Computed values

Task: estimate the r²SCAN result for NiPt3Sn in Pnma.
Answer: Ni spin moment magnitude (with SOC) 0.92 Bohr magnetons, Pt spin moment magnitude (with SOC) 0.10 Bohr magnetons and net spin magnetisation including spin-orbit coupling 1.14 μB per formula unit

Q: What does r²SCAN give for Cs2PuB2O7 in C2/c?
A: The Pu spin moment magnitude (with SOC) is 1.59 Bohr magnetons and the net spin magnetisation including spin-orbit coupling is 1.89 μB per formula unit.

Q: What does r²SCAN+rVV10 give for Pu2PCl2 in No. 166?
A: The Pu spin moment magnitude (with SOC) is 4.66 Bohr magnetons.

Task: estimate the r²SCAN+U result for CrCmO3 in No. 62.
Answer: Cr spin moment magnitude (with SOC) 2.38 Bohr magnetons and size of the spin moment μS per curium atom with spin-orbit interaction included 6.20 Bohr magnetons

Q: What does r²SCAN+rVV10 give for PdPaI6 in No. 12?
A: The Pd spin moment magnitude (with SOC) is 0.39 Bohr magnetons.

Q: What does r²SCAN+U give for KPbPuBr6 in No. 102?
A: The Pu spin moment magnitude (with SOC) is 4.65 Bohr magnetons and the net spin magnetisation including spin-orbit coupling is 4.85 μB per formula unit.

Task: estimate the r²SCAN+U result for TlCuPdF5 in Imma.
Answer: Cu spin moment magnitude (with SOC) 0.81 Bohr magnetons

Task: estimate the r²SCAN+rVV10 result for Na2CrU2Se6 in No. 12.
Answer: Cr spin moment magnitude (with SOC) 3.36 Bohr magnetons, U spin moment magnitude (with SOC) 2.02 Bohr magnetons and net spin magnetisation including spin-orbit coupling 7.77 μB per formula unit

Q: What does r²SCAN+U+rVV10 give for PbMoCl6 in No. 15?
A: The Mo spin moment magnitude (with SOC) is 1.42 Bohr magnetons.

Q: What does r²SCAN+U+rVV10 give for Tl3Cu2MnBr9 in P-3m1?
A: The Mn spin moment magnitude (with SOC) is 4.31 Bohr magnetons.

Q: What does r²SCAN give for WFe5Pt6 in No. 65?
A: The W spin moment magnitude (with SOC) is 0.58 Bohr magnetons, the Pt spin moment magnitude (with SOC) is 0.25 Bohr magnetons and the net spin magnetisation including spin-orbit coupling is 16.11 μB per formula unit.

Q: What does r²SCAN+rVV10 give for Ba7InSb2O2 in No. 139?
A: The In spin moment magnitude (with SOC) is 0.26 Bohr magnetons.

Q: What does r²SCAN+rVV10 give for PaBrCl3 in No. 12?
A: The Pa spin moment magnitude (with SOC) is 0.85 Bohr magnetons.

Q: What does r²SCAN give for HfTiMn2 in P4/mmm?
A: The Hf spin moment magnitude (with SOC) is 0.50 Bohr magnetons, the Ti spin moment magnitude (with SOC) is 1.10 Bohr magnetons, the Mn spin moment magnitude (with SOC) is 3.11 Bohr magnetons and the net spin magnetisation including spin-orbit coupling is 3.78 μB per formula unit.

Q: What does r²SCAN+rVV10 give for KLiPuCl6 in No. 163?
A: The Pu spin moment magnitude (with SOC) is 3.66 Bohr magnetons.

Q: What does r²SCAN+U give for Li3Ni2OsO6 in No. 12?
A: The Ni spin moment magnitude (with SOC) is 1.65 Bohr magnetons and the Os spin moment magnitude (with SOC) is 1.36 Bohr magnetons.

Q: What does r²SCAN+U give for TlFeF6 in P-31c?
A: The Fe spin moment magnitude (with SOC) is 4.09 Bohr magnetons.

Q: What does r²SCAN give for MgCd2OsO6 in No. 14?
A: The Os spin moment magnitude (with SOC) is 0.78 Bohr magnetons.

Q: What does r²SCAN give for MgPa4O10 in No. 87?
A: The Pa spin moment magnitude (with SOC) is 0.24 Bohr magnetons and the net spin magnetisation including spin-orbit coupling is 1.29 μB per formula unit.

Task: estimate the r²SCAN result for CrPd5Bi in P4/mmm.
Answer: Cr spin moment magnitude (with SOC) 3.45 Bohr magnetons

Task: estimate the r²SCAN+rVV10 result for AgTi3Te6 in R-3.
Answer: Ti spin moment magnitude (with SOC) 0.39 Bohr magnetons

Q: What does r²SCAN give for RhPd2Pt9 in No. 123?
A: The Rh spin moment magnitude (with SOC) is 0.76 Bohr magnetons and the Pd spin moment magnitude (with SOC) is 0.06 Bohr magnetons.

Q: What does r²SCAN give for Hf2Ag3Au in P4mm?
A: The Hf spin moment magnitude (with SOC) is 0.19 Bohr magnetons.

Q: What does r²SCAN+rVV10 give for Cs3U3SnSe8 in No. 166?
A: The U spin moment magnitude (with SOC) is 2.11 Bohr magnetons and the net spin magnetisation including spin-orbit coupling is 6.67 μB per formula unit.